First-principles data

Task: estimate the r2SCAN+U result for triclinic NaNiRuO₄ in No. 2.
Answer: conventional cell volume (14 atoms) 171.5 Å³